First-principles data

tetragonal MgTiIn2 (No. 123)
functional: r²SCAN
Ti 3d orbital occupancy per atom: 3.1
barycentre of the filled part of the Ti 3d band referenced to the Fermi energy: -1.53 eV
In 5s orbital occupancy per atom: 1.2
barycentre of the filled part of the In 5s band referenced to the Fermi energy: -6.25 eV
In 5p orbital occupancy per atom: 2.6
barycentre of the filled part of the In 5p band referenced to the Fermi energy: -3.31 eV